Simulation summary

[r²SCAN+rVV10] β′-MoO3 (space group P2_1/c, monoclinic), point defect Lu_Mo (site 1 of 2), 1 out of 8: substitutional energy = 2.6 eV
[DFT-PBEsol] monoclinic RuCo2CuAl4 (space group C2/m, monoclinic), point defect Ir_Co, 1 out of 8: substitutional energy = -0.5 eV
[DFT-r2SCAN] chalcopyrite-type ZnSnSb2, point defect Ta_Zn, 1 out of 8: substitutional energy = 2.7 eV
[DFT-r2SCAN] hexagonal Mg2Ni3In3 (space group P6_3/mcm, hexagonal), point defect Cd_In, 1 out of 12: substitutional energy = 0.5 eV
[DFT-r2SCAN] tetragonal HfRu2Si2 (space group I4/mmm, tetragonal), point defect Ga_Si, 1 out of 10: substitutional energy = 1.3 eV
[DFT-r2SCAN] Y2IrSi2 (space group C2/m), Ag substituting for Ir, 1 in 6: substitutional energy = 2.0 eV
[SevenNet-0 (machine-learned potential)] trigonal Hf4Bi2SbP (space group P-3m1, trigonal), point defect Ga_Sb, 1 out of 4: substitutional energy = 0.3 eV
[PET-OMat-S (machine-learned potential)] rhombohedral Mn3Fe4 (space group R3, rhombohedral), point defect Ni_Fe (site 2 of 2), 1 out of 20: substitutional energy = 0.2 eV
[DFT (LDA)] tetragonal TaNi6Ga (space group P4/mmm, tetragonal), point defect W_Ta, 1 out of 4 (remark: doubtful: it includes the strain energy of another functional's geometry): substitutional energy = 1.2 eV
[DFT-r2SCAN] Zr5Pb3O (space group P63/mcm), N substituting for O, 1 in 4: substitutional energy = 1.5 eV
[r²SCAN+D3(BJ)] tetragonal perovskite SrHfO3, vanadium replacing strontium, 1 out of 8 (remark: doubtful: the cell's symmetry or starting geometry may have kept it from a lower structure): substitutional energy = 4.9 eV
[vdW-DF-cx] C15 NbCr2, point defect Pt_Nb, 1 out of 8 (remark: doubtful: it includes the strain energy of another functional's geometry): substitutional energy = -0.4 eV
[DFT-HSE06] TiAl2 (space group I41/amd), Sb substituting for Al (next to 8 Al and 4 Ti), 1 in 16 (remark: doubtful: it includes the strain energy of another functional's geometry): substitutional energy = 1.3 eV
[MS-B86bl] hexagonal AlB2 (space group P6/mmm, hexagonal), point defect Cu_Al, 1 out of 8: substitutional energy = 0.5 eV
[PET-MAD-S 1.6 (machine-learned potential)] cubic Se (space group Pm-3m, cubic), point defect P_Se, 1 out of 32: substitutional energy = 0.3 eV
[PET-OMat-S (machine-learned potential)] Pt2AgCuAl4 (space group Pmm2), Ge substituting for Al (site 4 of 4), 1 in 16: substitutional energy = 1.0 eV
[DFT-r2SCAN] tetragonal TaAs (space group I4_1md, tetragonal), point defect Si_As, 1 out of 18 (remark: doubtful): substitutional energy = 0.7 eV
[optPBE-vdW] cubic Hf4O (space group Pm-3m, cubic), point defect Zr_Hf (14-fold site), 1 out of 32 (remark: doubtful: it includes the strain energy of another functional's geometry): substitutional energy = -0.1 eV
[MACE-MPA-0 (machine-learned potential)] monoclinic Mg2Zn4Se3Te3 (space group Cm, monoclinic), point defect Bi_Te (next to 4 Zn), 1 out of 9: substitutional energy = 1.7 eV
[DFT-PBEsol] monoclinic Sr2Bi2O2Se3 (space group C2/m, monoclinic), point defect S_Se (10-fold site), 1 out of 9: substitutional energy = -0.2 eV
[SevenNet-l3i5 (machine-learned potential)] MnAu2Ga (space group Fm-3m), Ge substituting for Ga, 1 in 8: substitutional energy = 0.6 eV
[DFT-r2SCAN] NaPb2O6I (space group P21/c), P substituting for O (site 1 of 3), 1 in 24: substitutional energy = 4.9 eV
[DFT-HSE06] hexagonal LaGaAl (space group P6_3/mmc, hexagonal), point defect Ge_Ga, 1 out of 8: substitutional energy = -0.5 eV
[r²SCAN+SOC] TaZn7 (space group Fm-3m), Al substituting for Zn (next to 12 Zn), 1 in 28: substitutional energy = 0.0 eV